melt-quenched amorphous Co$_{0.6}$Fe$_{0.21}$Nb$_{0.12}$Ta$_{0.07}$
functional: r²SCAN
remark: a learned potential made the glass
harmonic heat capacity (500 K): 0.343 J/(g K)
harmonic heat capacity (600 K): 0.346 J/(g K)

rhombohedral NaCeMnWO$_6$ [#160]
functional: HSE06
sizes of the largest moments within atomic spheres (Mn): 4.08 μB
sizes of the largest moments within atomic spheres (Ce): 0.95 μB